Calculated properties

Compound, Symmetry, Theory, Result, measured
RbAg2SbS4, "P3221, no. 154", r2SCAN+rVV10, shear modulus 14.2 GPa; Young's modulus 37.8 GPa; Poisson ratio 0.33; density 4.36 g/cm³; hydrostatic bulk modulus 37.5 GPa; universal anisotropy index 0.03, -
Pd3CuZn2, "P4/mmm, no. 123", r2SCAN, shear modulus 40.0 GPa; Young's modulus 111 GPa; Poisson ratio 0.39; density 10.4 g/cm³; hydrostatic bulk modulus 165 GPa; universal anisotropy index 13, -
Ca2Pd4GaGe3, "P-4m2, no. 115", r2SCAN, shear modulus 25.3 GPa; Young's modulus 70.0 GPa; Poisson ratio 0.38; density 7.04 g/cm³; hydrostatic bulk modulus 97.7 GPa; universal anisotropy index 0.95, -
Ba2LaInTe4, "P2/m, no. 10", r2SCAN+rVV10, shear modulus 18.4 GPa; Young's modulus 46.7 GPa; Poisson ratio 0.27; density 5.48 g/cm³; hydrostatic bulk modulus 33.8 GPa; universal anisotropy index 2.3, -
PdSe2 (palladium diselenide), "C2/c, no. 15", r2SCAN, shear modulus 31.5 GPa; Young's modulus 78.9 GPa; Poisson ratio 0.25; density 6.96 g/cm³; hydrostatic bulk modulus 48.8 GPa; universal anisotropy index 1.6, "PdSe2 (distorted pyrite-type orthorhombic, Pbca): density 6.77 g/cm³"
InS (indium monosulfide), "P63/mmc, no. 194", r2SCAN+rVV10, shear modulus 17 GPa; Young's modulus 44 GPa, -
Sn3O4 (tritin tetroxide), "P21/c, no. 14", r2SCAN, shear modulus 29 GPa; Young's modulus 68 GPa, -
Zr10NiSnSb4, "I422, no. 97", r2SCAN, shear modulus 57.1 GPa; Young's modulus 148 GPa; Poisson ratio 0.29; density 7.59 g/cm³; hydrostatic bulk modulus 117 GPa; universal anisotropy index 0.49, -
LaPd6Ge4, "P-6m2, no. 187", r2SCAN, shear modulus 41.9 GPa; Young's modulus 115 GPa; Poisson ratio 0.37; density 9.60 g/cm³; hydrostatic bulk modulus 146 GPa; universal anisotropy index 0.02, -
ZnInF5, "C2/c, no. 15", r2SCAN, shear modulus 34.5 GPa; Young's modulus 92.8 GPa; Poisson ratio 0.35; density 4.84 g/cm³; hydrostatic bulk modulus 99.3 GPa; universal anisotropy index 2.7, -
SrAuZnSi2, "I-4m2, no. 119", r2SCAN, shear modulus 51.0 GPa; Young's modulus 128 GPa; Poisson ratio 0.25; density 7.00 g/cm³; hydrostatic bulk modulus 85.2 GPa; universal anisotropy index 0.18, -
Sb2Si3S6, P-1, r2SCAN+rVV10, shear modulus 10 GPa; Young's modulus 26 GPa, -
Sc2PtZn, "P4/mmm, no. 123", r2SCAN, shear modulus 50.0 GPa; Young's modulus 130 GPa; Poisson ratio 0.30; density 8.06 g/cm³; hydrostatic bulk modulus 108 GPa; universal anisotropy index 0.63, -
GdPdAl, "Pnma, no. 62", r2SCAN, shear modulus 33.0 GPa; Young's modulus 89.2 GPa; Poisson ratio 0.35; density 7.98 g/cm³; hydrostatic bulk modulus 99.2 GPa; universal anisotropy index 0.53, -
Ba3ZrV2O9, C2, r2SCAN+U, shear modulus 89.9 GPa; Young's modulus 219 GPa; Poisson ratio 0.22; density 6.25 g/cm³; hydrostatic bulk modulus 128 GPa; universal anisotropy index 0.27, -
IrV2S6, "P-1, no. 2", r2SCAN+rVV10, shear modulus 25.7 GPa; Young's modulus 64.6 GPa; Poisson ratio 0.26; density 4.89 g/cm³; hydrostatic bulk modulus 34.8 GPa; universal anisotropy index 5.9, -
ScCrC2, "Pnma, no. 62", PBEsol, shear modulus 116 GPa; Young's modulus 299 GPa, -
Ca4Fe9O17, "C2, no. 5", r2SCAN+rVV10, shear modulus 62 GPa; Young's modulus 164 GPa, -
InAsO4 (indium arsenate), "Cmcm, no. 63", r2SCAN, shear modulus 45.1 GPa; Young's modulus 115 GPa; Poisson ratio 0.27; density 5.36 g/cm³; hydrostatic bulk modulus 75.2 GPa; universal anisotropy index 0.99, -
Hf3CuAu2Al3, "P-62m, no. 189", r2SCAN, shear modulus 74.4 GPa; Young's modulus 191 GPa; Poisson ratio 0.29; density 11.3 g/cm³; hydrostatic bulk modulus 149 GPa; universal anisotropy index 0.57, -
MgGaAlSiN4, "I-4, no. 82", r2SCAN, shear modulus 116 GPa; Young's modulus 291 GPa, -
CeRhSb, Pnma, r2SCAN, shear modulus 38 GPa; Young's modulus 102 GPa, -
CaBi2O5, "Pbca, no. 61", r2SCAN, shear modulus 40.2 GPa; Young's modulus 104 GPa; Poisson ratio 0.29; density 7.27 g/cm³; hydrostatic bulk modulus 80.4 GPa; universal anisotropy index 0.37, -
La2Pd3PtIn2, "P3m1, no. 156", r2SCAN, shear modulus 32.6 GPa; Young's modulus 87.4 GPa; Poisson ratio 0.34; density 9.60 g/cm³; hydrostatic bulk modulus 90.9 GPa; universal anisotropy index 0.09, -